SrNiBN in P4/nmm
functional: DFT-r2SCAN
cell volume: 105.2 Å³
number of formula units Z: 2
volume per atom: 13.15 Å³

Sc3SiN in P4/mbm
functional: DFT-PBEsol
cell volume: 158.7 Å³
number of atoms in the cell: 10

InGa$_{3}$Sb$_{4}$ in P-43m
functional: SevenNet-l3i5 (machine-learned potential)
cell volume: 250.5 Å³
number of formula units Z: 1
volume per atom: 31.32 Å³

monoclinic TbHO$_{2}$
functional: DFT-r2SCAN
cell volume (Z = 2): 90.40 Å³

Hf4Sn2SiGeO16 in P-4m2
functional: DFT-PBEsol
cell volume: 288.3 Å³
number of formula units Z: 1

ZrWZn6 in P4/mmm
functional: PET-OMat-S (machine-learned potential)
cell volume (Z = 1): 124.1 Å³

Cs$_{3}$Nb$_{2}$AsSe$_{11}$ in Cc
functional: PBE+D3
cell volume (Z = 4): 2095 Å³
volume per atom: 30.81 Å³

OsAgS$_{3}$ in R3c
functional: WC
cell volume (hexagonal axes): 525.1 Å³
number of atoms in the cell: 30
volume per atom: 17.50 Å³